When monoclinic SnTeO4 in P2_1 is calculated with r2SCAN+rVV10, the cell volume V is 638.9 Å³, the number of formula units Z is 8 and the volume per atom is 13.31 Å³.

We ran r2SCAN+U+rVV10 on tetragonal KLiMnI4 in I-4 and found that its cell volume V is 544.9 Å³ and its number of formula units Z is 2.

When trigonal BaSm2Se3 in P-3m1 is calculated with PBEsol, the cell volume V is 173.7 Å³ and the number of formula units Z is 1.

When Cs2HgCl4 in P21 is calculated with PBEsol+D3(BJ) (remark: doubtful: it relaxed to a cell whose proportions differ from the given one's by over 8%), the cell volume V is 439.7 Å³ and the number of formula units Z is 2.

When trigonal MoRu2Ni2Al4 in P3m1 is calculated with PBEsol, the cell volume V (9 atoms) is 138.2 Å³ and the volume per atom is 15.35 Å³.

When monoclinic In5GaAl2N4Sb4 in Pm is calculated with r²SCAN, the cell volume V is 357.2 Å³ and the number of atoms in the cell is 16.

We ran r2SCAN+rVV10 on tetragonal Pb9TiO11 in P4 and found that its cell volume V is 380.5 Å³ and its number of atoms in the cell is 21.

When Mo2IrRh in I4/mmm is calculated with MACE-MPA-0 (machine-learned potential), the cell volume V (8 atoms) is 119.1 Å³ and the volume per atom is 14.88 Å³.

We ran LDA on Ca2Cu in Pnma and found that its cell volume V (Z = 4) is 322.5 Å³.

When monoclinic Ba2GeSe4 in P2_1/m is calculated with r²SCAN, the cell volume V (14 atoms) is 442.1 Å³.

When cubic Mg3GaN in Pm-3m is calculated with PBEsol, the cell volume V (5 atoms) is 77.35 Å³ and the volume per atom is 15.47 Å³.

When orthorhombic Cu12Sn3Sb in Pmm2 is calculated with PET-OMat-S (machine-learned potential), the cell volume V is 233.6 Å³ and the number of formula units Z is 1.

When Zr3PbO in Cmcm is calculated with r²SCAN, the cell volume V (Z = 4) is 373.2 Å³.

When rhombohedral MgSnSbBi in R3m is calculated with PET-OMat-S (machine-learned potential), the cell volume V (hexagonal axes) is 448.3 Å³ and the number of atoms in the cell is 12.

When tetragonal Mg2CdZnO4 in P4/mmm is calculated with PBE, the cell volume V is 88.44 Å³ and the number of atoms in the cell is 8.

When rhombohedral NaTi3P4 in R-3m is calculated with r²SCAN, the cell volume V (hexagonal axes, 24 atoms) is 414.0 Å³.